Computed values

SnMg₂S₃ (tin magnesium sulfide) [No. 156] by DFT-LDA → unit cell volume (6 atoms) 147.4 Å³
Sr₄MgTe₅ (strontium magnesium telluride) [No. 139] by r2SCAN meta-GGA → unit cell volume 714.1 Å³, number of atoms in the cell 20, volume per atom 35.71 Å³
Y₄NpS₅ (yttrium neptunium sulfide) [No. 139] by r2SCAN meta-GGA → unit cell volume 426.8 Å³, number of formula units Z 2, volume per atom 21.34 Å³
zinc gallium oxide spinel by r2SCAN meta-GGA → unit cell volume 577.6 Å³, number of atoms in the cell 56
Ruddlesden–Popper Sr₂FeO₃F by PBE+U → unit cell volume 202.7 Å³, number of atoms in the cell 14
rock-salt SnSe [Fm-3m] by LAK → unit cell volume 235.9 Å³, number of atoms in the cell 8
B2 AuZn [No. 221] by DFT (PBEsol) → unit cell volume (Z = 1) 30.65 Å³
PbCaNb₂O₆ (lead calcium niobium oxide) [No. 123] by DFT (PBEsol) → unit cell volume 129.0 Å³, number of formula units Z 1
BaThTe₄ (barium thorium telluride) [No. 12] by r2SCAN meta-GGA → unit cell volume (24 atoms) 868.0 Å³
HgZn₂S₃ (mercury zinc sulfide) [No. 160] by r2SCAN meta-GGA → unit cell volume (hexagonal axes, Z = 3) 388.0 Å³, volume per atom 21.55 Å³
Heusler LiAg2Sn [Fm-3m] by DFT (PBEsol) → unit cell volume (16 atoms) 280.8 Å³
K₂MnBr₅ (potassium manganese bromide) [No. 63] by r2SCAN+rVV10 → unit cell volume (32 atoms) 1025 Å³
Sb2S3 [P21/c] by HSE06+D3 → unit cell volume (Z = 4) 544.6 Å³
Li₃PbGaTe₄ (lithium lead gallium telluride) [No. 215] by BLYP → unit cell volume (Z = 1) 311.2 Å³
CaC2-type yttrium dicarbide by rSCAN → unit cell volume 83.18 Å³, number of formula units Z 2
beta-beryllium diiodide by DFT (PBE) (remark: it relaxed far from the starting structure) → unit cell volume (96 atoms) 3726 Å³
lead zirconate titanate 50/50 [No. 107] by r2SCAN+rVV10 (remark: doubtful: it relaxed to a cell whose proportions differ from the given one's by over 8%) → unit cell volume (20 atoms) 267.8 Å³, volume per atom 13.39 Å³
As1 Bi3 S3 [No. 160] by DFT (PBEsol) → unit cell volume (hexagonal axes, Z = 3) 598.5 Å³
RbSn₂Br₅ (rubidium tin bromide) [No. 140] by HSEsol → unit cell volume (32 atoms) 1022 Å³, volume per atom 31.94 Å³
intermetallic HfAu₅Zn₄ [No. 123] by SevenNet-l3i5 (machine-learned potential) → unit cell volume (Z = 1) 168.3 Å³
intermetallic NbNi₄Ga [No. 2] by HSE06 hybrid DFT (remark: doubtful: it relaxed to a cell whose proportions differ from the given one's by over 8%) → unit cell volume 73.04 Å³, number of atoms in the cell 6, volume per atom 12.17 Å³
PtS2 [P63mc] by PET-OMat-S+D3(BJ) (machine-learned potential) → unit cell volume (Z = 2) 110.1 Å³
Al1 As1 B3 Sb3 [No. 25] by DFT (PBEsol) → unit cell volume (8 atoms) 153.8 Å³
Cl1 Cs1 Na1 O2 [No. 8] by r2SCAN meta-GGA → unit cell volume (10 atoms) 227.9 Å³